Calculated properties

[r²SCAN] intermetallic Ti8VCo [P4/m]: unit-cell volume = 161.5 Å³, number of atoms in the cell = 10
[LDA] Zr2Te [P63/mmc]: cell volume (6 atoms) = 137.5 Å³, volume per atom = 22.91 Å³
[LDA] In2B3As4Sb [Cm]: cell volume V = 377.6 Å³, number of formula units Z = 2, volume per atom = 18.88 Å³
[r2SCAN+D3(BJ)] alpha-quartz GeO2 [P3121]: unit cell volume (9 atoms) = 119.8 Å³
[r²SCAN] iridium manganese germanide Ir2MnGe [Fm-3m]: cell volume V (Z = 4) = 224.5 Å³
[SevenNet-0 (machine-learned potential)] YAlO3 [R-3]: unit cell volume (hexagonal axes, Z = 6) = 348.0 Å³
[HSE12s] intermetallic NbRu2In [I4/mmm]: unit cell volume = 124.8 Å³, number of formula units Z = 2
[r2SCAN+U] BeMnSiO4 [I-4]: unit cell volume (14 atoms) = 152.7 Å³
[r²SCAN] sodium gold telluride Na3AuTe2 [I4132]: cell volume (48 atoms) = 1455 Å³
[PET-OMat-S (machine-learned potential)] indium aluminum nitride InAlN2 [P3m1]: cell volume (4 atoms) = 53.00 Å³
[r2SCAN+rVV10] lead tin oxide PbSn9O20 [P2/m]: unit cell volume = 365.4 Å³, number of atoms in the cell = 30, volume per atom = 12.18 Å³
[PET-OMat-S (machine-learned potential)] SnGeInSb3Te8 [Pm]: volume of the conventional unit cell (14 atoms) = 443.6 Å³, volume per atom = 31.69 Å³
[r²SCAN] intermetallic MnRuRh4 [P4/mmm]: volume of the conventional unit cell (6 atoms) = 81.60 Å³
[r²SCAN] intermetallic InGa4Sn2 [C2/c]: volume of the unit cell = 663.9 Å³, number of atoms in the cell = 28
[LDA] rock-salt silver monobromide [Fm-3m]: unit cell volume = 174.4 Å³, number of atoms in the cell = 8, volume per atom = 21.80 Å³
[r2SCAN+D4] NS2O2 [Cm]: conventional cell volume (20 atoms) = 327.8 Å³